Calculated properties

amorphous Si64Zr20Ge16 oxide by r²SCAN with HSE06's shift (remark: a learned potential made the glass) → theoretical Tauc gap 5.991 eV, refractive index at 633 nm 1.622